DFT results

We ran r2SCAN+rVV10 on amorphous Ge23P7Se39S31 (remark: a learned potential made the glass) and found that its harmonic specific heat at 100 K is 0.242 kJ/(kg K), its harmonic specific heat at 150 K is 0.305 kJ/(kg K), its harmonic specific heat at 200 K is 0.343 kJ/(kg K), its harmonic specific heat at 250 K is 0.365 kJ/(kg K), its harmonic specific heat at 300 K is 0.379 kJ/(kg K) and its harmonic specific heat at 400 K is 0.395 kJ/(kg K). When C$_6$H$_{22}$N$_4$OS$_3$Sn [P$\bar{1}$, triclinic] is calculated with r2SCAN+rVV10, the avg. Bader charge (N) is -1.14 e, the avg. Bader charge (H) is 0.24 e, the avg. Bader charge (Sn) is 1.57 e, the avg. Bader charge (C) is 0.33 e, the avg. Bader charge (O) is -1.23 e and the avg. Bader charge (S) is -1.00 e. We ran DFT (r2SCAN) on FNZr [P2$_1$/c, monoclinic] and found that its lattice thermal conductivity κ$_a$ at 300 K from r2SCAN BTE calculations is 4.59 W/(m·K), its lattice thermal conductivity along the b axis at 300 K (BTE, r2SCAN) is 7.47 W/(m·K), its c-axis κ$_{lat}$ at 300 K from first-principles Boltzmann transport (r²SCAN) is 9.11 W/(m·K), its κ-weighted median phonon MFP (r2SCAN, BTE, 300 K) is 9.3 nm, its direction-averaged phonon thermal conductivity of the isotopically pure crystal at 300 K from the Boltzmann transport equation with r2SCAN is 7.13 W/(m·K) and its four-phonon contribution to the total scattering rate of heat-carrying phonons at 300 K (BTE, r2SCAN) is 6.9 %. We ran HSE06 + spin-orbit coupling on free carriers (electrons) in BaNb$_4$O$_{11}$ [P6$_3$22, hexagonal] and found that its Seebeck coefficient S at T = 600 K and doping concentration 1e+18 cm⁻³ is -750 μV K⁻¹, its Seebeck coefficient S at T = 600 K and doping concentration 1e+19 cm⁻³ is -552 μV K⁻¹, its Seebeck coefficient S at T = 600 K and doping concentration 1e+20 cm⁻³ is -356 μV K⁻¹ and its Seebeck coefficient S at T = 600 K and doping concentration 1e+21 cm⁻³ is -170 μV K⁻¹. We ran DFT (r2SCAN) on Y2SiO5 [P21/c] and found that its occupation n_4d per Y atom is 1.1, its barycentre of the filled part of the Y 4d band referenced to the valence band edge E$_v$ is -2.56 eV, its occupation n_3p per Si atom is 0.9, its barycentre of the filled part of the Si 3p band referenced to the valence band edge E$_v$ is -3.89 eV, its occupation n_2p per O atom is 5.0 and its barycentre of the filled part of the O 2p band referenced to the valence band edge E$_v$ is -2.14 eV. When Li5AlO4 [P2/m] is calculated with G0W0+BSE, the E$_b$^exc of the direct-exciton ground state is 0.998 eV, the optical gap (lowest bright exciton) is 7.039 eV and the refractive index at λ = 589 nm from the Bethe–Salpeter equation is 1.730. When RbLiSnSb2 [I-4m2] is calculated with r2SCAN+rVV10, the interband imaginary permittivity ε″ at 3 eV is 14 and the interband imaginary permittivity ε″ at 5 eV is 10. We ran DFT (r2SCAN) on Ga$_3$Pt$_4$Y$_2$ [Cmce, orthorhombic] and found that its electric field gradient (EFG) V$_{zz}$ at yttrium nuclei is 3.36 ×10²¹ V/m² and its quadrupole asymmetry parameter for yttrium is 0.17. We ran r2SCAN+rVV10 on Y8P3Te4Se [R-3m] and found that its ρλ product along the least favorable axis is 55.6 ×10⁻¹⁶ Ω m². When Mn$_2$Na$_3$O$_6$Sb [C2/m, monoclinic] (at 600 K) is calculated with r2SCAN+U, the intragrain lattice thermal conductivity along a for a grain size of 100 nm is 2.6 W/(m·K), the intragranular κ$_{lat}$ along the b axis (grain size 100 nm) is 2.5 W/(m·K) and the lattice thermal conductivity along the c axis within a single 100 nm grain is 1.9 W/(m·K). When the (101) surface of Sc5O7 [C2/m] (ending in O over O and O) is calculated with DFT (r2SCAN), the half the trace of the surface stress tensor (tensile positive) is 1.7 N/m. We ran DFT-PBEsol on Al$_5$GaInP$_7$ [R3m, rhombohedral] and found that its θ$_D$ from the mean sound velocity is 458.0 K. When LaCu2Sn2 [P21/m] is calculated with DFT (r2SCAN), the bare intraband plasma frequency ħω_p is 4.44 eV, the minimum unscreened ħω_p over polarizations is 3.63 eV, the lowest plasmon energy is 13.12 eV, the localised surface plasmon Q factor (−ε$_1$/ε$_2$) for 633 nm light is 0.01, the solar absorptivity of the opaque material is 42 % and the light transmittance τ$_v$ of a 10 nm layer is 25 %. When Ni$_3$Ti$_2$ [Cmcm, orthorhombic] is calculated with DFT (r2SCAN) (remark: metallic, and in good metals electrons carry most of the heat), the B/G is 3.32, the longitudinal wave speed c$_L$ is 5.95 km s⁻¹, the transverse wave speed c$_T$ is 2.76 km s⁻¹, the mean sound velocity v$_m$ is 3.11 km s⁻¹, the Debye temperature (Θ$_D$) is 397 K and the glass limit of κ$_{lat}$ is 1.2 W/(m·K). We ran MACE-MPA-0 (machine-learned potential) on Ag3Cd2BiO6 [C2/m] and found that its formation energy is -0.83 eV/atom. When Ca$_2$RuSn$_3$ [P6$_3$/mmc, hexagonal] is calculated with DFT (r2SCAN), the magnitude of the Ru quadrupole coupling constant is 40.0 MHz, the highest-frequency Ru NQR line is 12.0 MHz, the electric field gradient (EFG) V$_{zz}$ at tin nuclei is -21.6 ×10²¹ V/m² and the quadrupole asymmetry parameter for tin is 0.12. When Y2AgS [Cmcm] is calculated with DFT (r2SCAN), the ħω_p,a is 4.0 eV, the ħω_p,b is 2.0 eV and the c-axis plasma frequency is 3.9 eV. When free carriers (electrons) in hexagonal Br$_3$CdCs is calculated with r2SCAN + spin-orbit coupling, the Seebeck coefficient S at T = 900 K and doping concentration 1e+18 cm⁻³ is -524 μV K⁻¹, the Seebeck coefficient S at T = 900 K and doping concentration 1e+19 cm⁻³ is -329 μV K⁻¹, the Seebeck coefficient S at T = 900 K and doping concentration 1e+20 cm⁻³ is -164 μV K⁻¹ and the Seebeck coefficient S at T = 900 K and doping concentration 1e+21 cm⁻³ is -87 μV K⁻¹. We ran PBE0 on a F atom occupying an O lattice site next to a Ti atom occupying a Mg lattice site ($\mathrm{F_{O}}$–$\mathrm{Ti_{Mg}}$) in MgO [Fm$\bar{3}$m, cubic] and found that its (3+/2+) thermodynamic transition level above the valence band edge is 2.93 eV, its (2+/+) thermodynamic transition level above the valence band edge is 4.63 eV and its (+/0) thermodynamic transition level above the valence band edge is 6.62 eV. We ran r2SCAN+rVV10 on a (210)-oriented pyrite-type MnTe$_2$ surface (terminated by Te over Te and Mn) and found that its work function φ is 5.39 eV. We ran RPA+ on HSE06's orbitals on O migration by the vacancy mechanism in GeO2 (rutile, charge +2) (remark: not checked against measurements) and found that its migration barrier for a second-nearest-neighbor hop of 2.68 Å is 1.72 eV. We ran r2SCAN with HSE06 band edges on N on O's site in K2Ca6Si4O15 [P2/c] (site 2e at 0 0.26 0.25, in the growth that favours it most) and found that its energy of formation for net charge 0 with the electron chemical potential at the VBM is 1.70 eV and its energy of formation for net charge -1 with the electron chemical potential at the VBM is 3.94 eV. When CaPb [P4/mmm, tetragonal] is calculated with DFT (r2SCAN), the reflectivity at 450 nm is 36 %, the reflectivity at 550 nm is 65 %, the reflectivity at 633 nm is 73 % and the reflectivity at 650 nm is 73 %. We ran DFT (r2SCAN) on Co$_2$NTa$_4$ [Fd$\bar{3}$m, cubic] and found that its volume magnetization μ$_{0M}$ is 0.36 T and its spin polarization of the density of states at the Fermi level is -59 %. When Na2NpGeTe4 [P2/m] is calculated with hybrid DFT (HSE06), the calculated energy gap is 0.72 eV. We ran r2SCAN+rVV10 on P-3m1 La2O2Se(0001) on I-42d CuInSe2(101) and found that its interface separation energy is 0.477 J m⁻², its d$_{min}$ (film–substrate) is 1.90 Å and its interface dipole (ID) is -1.12 eV. When Ni$_3$Pt$_4$Zn [I4/mmm, tetragonal] is calculated with DFT (r2SCAN), the incompressibility is 219 GPa. We ran DFT (r2SCAN) on Cr$_4$Mo$_2$Nb [R$\bar{3}$m, rhombohedral] and found that its ρ$_{calc}$ is 8.624 g cm⁻³, its average distance from each atom to its closest neighbor is 2.521 Å, its lattice constant a is 4.253 Å, its c lattice constant is 18.17 Å and its average Nb-site bond length (8 nearest neighbors) is 2.635 Å. We ran a dielectric-dependent hybrid + spin-orbit coupling on the potassium tantalate/La$_{0.5}$Y$_{0.5}$ScO$_3$ interface, strained to LaScO$_3$ (001) (remark: this method failed a lab check: barrier for electrons) and found that its CBO (La$_{0.5}$Y$_{0.5}$ScO$_3$ relative to KTaO$_3$) is 2.48 eV. When NbO$_6$Ti$_2$ [P$\bar{3}$1m, trigonal] is calculated with DFT (r2SCAN), the largest local moment is 0.25 μB, the volume magnetization μ$_{0M}$ is 0.12 T, the magnitude of the spin polarization at the Fermi level is 91 % and the energy by which FM order is favored over the best competing order is 10 meV per magnetic atom. We ran DFT (r2SCAN) on ScPuO3 [Pnma] and found that its effective density of states at the valence band edge at 300 K is 1.1e+21 cm^-3 and its energy offset ΔE to the next same-spin valence band is 0.00 eV. When InNi$_2$RuSc$_4$ [R$\bar{3}$m, rhombohedral] is calculated with DFT (r2SCAN), the unscreened plasma frequency is 3.60 eV, the Fermi velocity v$_F$ (rms) is 4.34 ×10⁵ m/s, the electrical resistivity times electron MFP is 17.7 ×10⁻¹⁶ Ω m², the minimum unscreened plasma frequency is 3.48 eV, the maximum plasma frequency is 3.66 eV and the product of resistivity and electron mean free path along the most favourable axis is 17.1 ×10⁻¹⁶ Ω m².